formula  symmetry  method  result
TaCrAlO6  P42nm  HSE06  theoretical least direct gap 1.71 eV; theoretical band gap with spin-orbit coupling 1.69 eV
Sr6Sb3As  P21/c  HSE06  theoretical least direct gap 1.37 eV; theoretical band gap with spin-orbit coupling 1.29 eV; theoretical least direct gap with spin-orbit coupling 1.29 eV